Y4BiTeSe2 [P2/m, no. 10] / r2SCAN+rVV10 / ε_2 at 0.5 eV excluding the intraband (Drude) term: 45 / ε_2 at 0.75 eV excluding the intraband (Drude) term: 20 / ε_2 at 1 eV excluding the intraband (Drude) term: 7.8 / ε_2 at 1.25 eV excluding the intraband (Drude) term: 17 / ε_2 at 1.5 eV excluding the intraband (Drude) term: 12 / ε_2 at 2 eV excluding the intraband (Drude) term: 6.8
MgAg6Ga8 [R-3, no. 148] / r2SCAN meta-GGA / ε_2 at 3 eV excluding the intraband (Drude) term: 10 / ε_2 at 5 eV excluding the intraband (Drude) term: 3.4
Sr2InGa2 [P4/mbm, no. 127] / r2SCAN meta-GGA / ε_2 at 3 eV excluding the intraband (Drude) term: 6.9 / ε_2 at 5 eV excluding the intraband (Drude) term: 4.7
ordered RhSn0.25Si0.75 [Pm, no. 6] / r2SCAN meta-GGA / ε_2 at 3 eV excluding the intraband (Drude) term: 16 / ε_2 at 5 eV excluding the intraband (Drude) term: 11
Cu(O2)F [C2221, no. 20] / r2SCAN+rVV10 / ε_2 at 3 eV excluding the intraband (Drude) term: 1.8 / ε_2 at 5 eV excluding the intraband (Drude) term: 0.27
TaNb12Pt3 [Pmmm, no. 47] / r2SCAN meta-GGA / ε_2 at 3 eV excluding the intraband (Drude) term: 17 / ε_2 at 5 eV excluding the intraband (Drude) term: 13
LuIrGe [Pnma, no. 62] / r2SCAN meta-GGA / ε_2 at 3 eV excluding the intraband (Drude) term: 13 / ε_2 at 5 eV excluding the intraband (Drude) term: 9.3
La3Ag2Zn2 [Immm, no. 71] / r2SCAN meta-GGA / ε_2 at 3 eV excluding the intraband (Drude) term: 6.7 / ε_2 at 5 eV excluding the intraband (Drude) term: 4.9
Ni3Au2Al2 [R-3m, no. 166] / r2SCAN meta-GGA / ε_2 at 3 eV excluding the intraband (Drude) term: 11 / ε_2 at 5 eV excluding the intraband (Drude) term: 6.6
La12Ni6Al [Im-3, no. 204] / r2SCAN meta-GGA / ε_2 at 0.5 eV excluding the intraband (Drude) term: 79 / ε_2 at 0.75 eV excluding the intraband (Drude) term: 63 / ε_2 at 1 eV excluding the intraband (Drude) term: 54 / ε_2 at 1.25 eV excluding the intraband (Drude) term: 38 / ε_2 at 1.5 eV excluding the intraband (Drude) term: 27 / ε_2 at 2 eV excluding the intraband (Drude) term: 17
TiVCo2 [P4/mmm, no. 123] / r2SCAN meta-GGA / ε_2 at 3 eV excluding the intraband (Drude) term: 33 / ε_2 at 5 eV excluding the intraband (Drude) term: 10
ScMnRh2 [P4/mmm, no. 123] / r2SCAN meta-GGA / ε_2 at 3 eV excluding the intraband (Drude) term: 12 / ε_2 at 5 eV excluding the intraband (Drude) term: 12
Zr2Pd2Ga3 [C2/m, no. 12] / r2SCAN meta-GGA / ε_2 at 3 eV excluding the intraband (Drude) term: 14 / ε_2 at 5 eV excluding the intraband (Drude) term: 9.9
Sc3Al [Immm] / r2SCAN meta-GGA / ε_2 at 3 eV excluding the intraband (Drude) term: 11 / ε_2 at 5 eV excluding the intraband (Drude) term: 5.3
Sr3Au4Si4 [Immm, no. 71] / r2SCAN meta-GGA / ε_2 at 3 eV excluding the intraband (Drude) term: 7.1 / ε_2 at 5 eV excluding the intraband (Drude) term: 7.1
Hf3MoZn2 [Cmmm] / r2SCAN meta-GGA / ε_2 at 3 eV excluding the intraband (Drude) term: 21 / ε_2 at 5 eV excluding the intraband (Drude) term: 9.9
PdSb4 [P21/c, no. 14] / r2SCAN+rVV10 / ε_2 at 0.5 eV excluding the intraband (Drude) term: 52 / ε_2 at 0.75 eV excluding the intraband (Drude) term: 30 / ε_2 at 1 eV excluding the intraband (Drude) term: 28 / ε_2 at 1.25 eV excluding the intraband (Drude) term: 27 / ε_2 at 1.5 eV excluding the intraband (Drude) term: 27 / ε_2 at 2 eV excluding the intraband (Drude) term: 25
SrIr2Al9 [P6/mmm, no. 191] / r2SCAN meta-GGA / ε_2 at 3 eV excluding the intraband (Drude) term: 21 / ε_2 at 5 eV excluding the intraband (Drude) term: 6.6
Ag2CdGeTe2Se2 [Fmm2] / r2SCAN+rVV10 / ε_2 at 0.5 eV excluding the intraband (Drude) term: 1.9 / ε_2 at 0.75 eV excluding the intraband (Drude) term: 2.6 / ε_2 at 1 eV excluding the intraband (Drude) term: 3.8 / ε_2 at 1.25 eV excluding the intraband (Drude) term: 3.4 / ε_2 at 1.5 eV excluding the intraband (Drude) term: 4.4 / ε_2 at 2 eV excluding the intraband (Drude) term: 4.9
Pd14SnTe [P4/mmm, no. 123] / r2SCAN meta-GGA / ε_2 at 0.5 eV excluding the intraband (Drude) term: 129 / ε_2 at 0.75 eV excluding the intraband (Drude) term: 63 / ε_2 at 1 eV excluding the intraband (Drude) term: 41 / ε_2 at 1.25 eV excluding the intraband (Drude) term: 35 / ε_2 at 1.5 eV excluding the intraband (Drude) term: 25 / ε_2 at 2 eV excluding the intraband (Drude) term: 19
Nb7W [I4/mmm, no. 139] / r2SCAN meta-GGA / ε_2 at 3 eV excluding the intraband (Drude) term: 20 / ε_2 at 5 eV excluding the intraband (Drude) term: 24
Ti2Pd4Pt [C2/m, no. 12] / r2SCAN meta-GGA / ε_2 at 0.5 eV excluding the intraband (Drude) term: 57 / ε_2 at 0.75 eV excluding the intraband (Drude) term: 40 / ε_2 at 1 eV excluding the intraband (Drude) term: 31 / ε_2 at 1.25 eV excluding the intraband (Drude) term: 29 / ε_2 at 1.5 eV excluding the intraband (Drude) term: 27 / ε_2 at 2 eV excluding the intraband (Drude) term: 30
Ba4Cu3ScO9 [Pm-3n, no. 223] / r2SCAN meta-GGA / ε_2 at 0.5 eV excluding the intraband (Drude) term: 1.4 / ε_2 at 0.75 eV excluding the intraband (Drude) term: 0.51 / ε_2 at 1 eV excluding the intraband (Drude) term: 1.0 / ε_2 at 1.25 eV excluding the intraband (Drude) term: 1.8 / ε_2 at 1.5 eV excluding the intraband (Drude) term: 1.4 / ε_2 at 2 eV excluding the intraband (Drude) term: 1.2
breithauptite (NiSb) [P63/mmc] / r2SCAN meta-GGA / ε_2 at 0.5 eV excluding the intraband (Drude) term: 50 / ε_2 at 0.75 eV excluding the intraband (Drude) term: 30 / ε_2 at 1 eV excluding the intraband (Drude) term: 26 / ε_2 at 1.25 eV excluding the intraband (Drude) term: 25 / ε_2 at 1.5 eV excluding the intraband (Drude) term: 22 / ε_2 at 2 eV excluding the intraband (Drude) term: 15